compound & space group & method & result \\
\hline
RbCsAu4P2 & I-4m2 & PBEsol & cell volume (16 atoms) 507.3 Å³ \\
K2PbSb2 & Ibam & HISS & cell volume (20 atoms) 840.5 Å³ \\
In2AsN & I-42d & r2SCAN+rVV10 & cell volume 333.3 Å³; number of formula units Z 4; volume per atom 20.83 Å³ \\
MgLaSn & P4/nmm & MACE-MPA-0 (machine-learned potential) & cell volume (Z = 2) 170.3 Å³ \\